DFT results

When Sr3Cr2NbO9 (P-3m1) is calculated with r2SCAN+U, the n-type DOS effective mass is 8.0 m_0, the Nc at room temperature is 5.7e+20 cm⁻³, the spacing of the two lowest conduction bands in the spin channel of the CBM is 2.16 eV, the effective mass of a hole (m*h) is 5.9 m_0, the hole density-of-states effective mass is 5.4 m_0 and the NV (300 K) is 3.2e+20 cm⁻³. When Mg2AgRb3Cl9 (P-3m1, No. 164) is calculated with r2SCAN+rVV10, the magnetisation μ0M is 0.031 T and the spin polarization of the density of states at the Fermi level is -100 %. When NbRaO3 (Pm-3m, No. 221) is calculated with r2SCAN, the R at λ = 450 nm is 5 %, the R at λ = 550 nm is 1 %, the R at λ = 633 nm is 69 % and the R at λ = 650 nm is 75 %. When CaSr3Sb2O9 (P21/c, No. 14) is calculated with r2SCAN, the average atomic basin volume of strontium from Bader analysis is 16.4 Å³, the average atomic basin volume of calcium from Bader analysis is 10.7 Å³, the average atomic basin volume of antimony from Bader analysis is 9.1 Å³ and the average atomic basin volume of oxygen from Bader analysis is 14.1 Å³. When Ga2CuIr2MnTi2 (P-4m2, No. 115) is calculated with r2SCAN, the highest pure quadrupole resonance frequency of manganese is 1.38 MHz, the electric field gradient (EFG) Vzz at copper nuclei is 3.97 ×10²¹ V/m², the asymmetry parameter of the electric field gradient at Cu is 0.00, the absolute value of eQV_zz/h at the copper nucleus is 21.1 MHz and the highest pure quadrupole resonance frequency of copper is 10.6 MHz. We ran r2SCAN+rVV10 shifted to the HSE06 gap on ordered CdTe0.2Se0.8 (P3m1, No. 156) and found that its theoretical excess of the optical onset over the energy gap is 0.66 eV, its direct optical absorption onset E_onset at 10 μm⁻¹ is 3.11 eV, its direct absorption coefficient at 589 nm is 4.9 per μm and its maximum theoretical PV efficiency for a 0.5-micrometer-thick absorber (direct absorption only) is 19.4 %. We ran r2SCAN+SOC on LaAlO3 (lanthanum aluminate) (Cmcm, No. 63) and found that its SOC-induced valence-band spin splitting is 0.00 meV, its valence-band spin-splitting coefficient α is 0.00 eV Å, its spin splitting ΔCB is 0.00 meV and its spin-splitting parameter α of the conduction band is 0.00 eV Å. We ran r2SCAN on MgPd4In3 (I4/mmm) and found that its electronic density of states at the Fermi level N(EF) is 0.31 per eV per atom. When GaInCl3 (P21/c, No. 14) is calculated with r2SCAN+rVV10, the energy above the convex hull is 7 meV per atom, the cohesion energy is 3.10 eV/atom and the theoretical density is 3.34 g/cm^3. We ran r2SCAN on Al2MgSiO6 (Cmcm, No. 63) and found that its bulk modulus K is 193 GPa. When AuCoCa2N (P4/mmm, No. 123) is calculated with r2SCAN, the resistivity–mean free path product along the worst axis is 19.2 ×10⁻¹⁶ Ω m². We ran r2SCAN on Tm5B2O6F9 (C2/c, No. 15) and found that its energy spacing of the two uppermost valence bands is 0.00 eV. We ran r2SCAN+rVV10 on C15H15NO3S (P-1, No. 2) and found that its theoretical bandgap is 3.97 eV. We ran HSE06 on the O vacancy paired with F substituting for O in α-quartz germanium dioxide (P3121, No. 152) (remark: F_O–v_O(+3) may not be converged; shallow levels aren't counted) and found that its highest stable charge state is 3 e. We ran r2SCAN on AgZr4Si4 (C2/m, No. 12) and found that its volume-normalised absorption cross-section of a small spherical particle in water over 400–700 nm is 14 μm²/μm³ and its volume-normalised absorption cross-section of a small spherical particle in water over 700–1350 nm is 4.8 μm²/μm³. When hole carriers in ordered Ge0.75Si0.25O2 (P3221, No. 154) is calculated with r2SCAN+SOC (remark: The holes are so heavy that they may hop rather than move in bands, which the calculation assumes), the thermopower S with 1e+18 carriers/cm³ at 600 K is 868 μV/K, the thermopower S with 1e+19 carriers/cm³ at 600 K is 670 μV/K, the thermopower S with 1e+20 carriers/cm³ at 600 K is 472 μV/K and the thermopower S with 1e+21 carriers/cm³ at 600 K is 274 μV/K. We ran r2SCAN on Au4Ag (Immm, No. 71) and found that its ωp is 8.22 eV, its root-mean-square Fermi velocity is 13.0 ×10⁵ m/s, its product of resistivity and mean free path is 9.75 ×10⁻¹⁶ Ω m², its ωp,min is 7.99 eV, its maximum plasma frequency is 8.51 eV and its ρλ product along the best axis is 8.85 ×10⁻¹⁶ Ω m². We ran r2SCAN+U on NiLi2P2O7 (P21, No. 4) and found that its hole eff. mass (16° from a) is 2.8 m_0, its mh* (∥ b) is 8.2 m_0 and its hole effective mass mh* at 16° from the (001) normal is 19 m_0. When Ag2PtPd6 (C2/m, No. 12) is calculated with r2SCAN, the Pd 4d contribution to N(EF) in states per eV per Pd atom is 1.23, the Pt 5d contribution to N(EF) in states per eV per Pt atom is 1.64 and the Ag 4d contribution to N(EF) in states per eV per Ag atom is 0.11. When Pd(111) on Ca-ended CaZrO3(010) (orthorhombic perovskite structure) is calculated with r2SCAN+rVV10 (remark: this method failed a lab check: a work of adhesion's change between two substrates), the ideal work of separation is 1.31 J/m^2, the work of adhesion Wad (at most 2γ_metal) is 1.31 J/m^2 and the contact angle is 108 °. When PbCaSiO5 (C2/c, No. 15) is calculated with r2SCAN+SOC, the SOC-induced valence-band spin splitting is 0.00 meV, the valence-band spin-splitting coefficient α is 0.00 eV Å, the spin splitting ΔCB is 0.00 meV and the spin-splitting parameter α of the conduction band is 0.00 eV Å. We ran HSE06 on RbNa2AsS4 (I-42m) and found that its theoretical minimum direct band gap is 3.21 eV and its bandgap calculated with spin–orbit coupling (SOC) is 3.20 eV. When Mo6BaS8 (11-20) (R-3, No. 148) (S termination above MoS) is calculated with r2SCAN, the workfunction is 5.15 eV. When AlFeO3 (Pna21, No. 33) is calculated with r2SCAN+U and HSE06, the maximum longitudinal piezoelectric coefficient e33* is 0.46 C/m², the maximum longitudinal piezoelectric strain coefficient is 2.3 pC/N, the max. piezo charge constant d (shear mode) is 3.9 pC/N, the absolute value of the hydrostatic piezoelectric modulus dh is 0.5 pC/N, the highest longitudinal piezoelectric coefficient g is 19.0 mV m/N and the maximum thickness-mode electromechanical coupling coefficient k_t² is 0.6 %.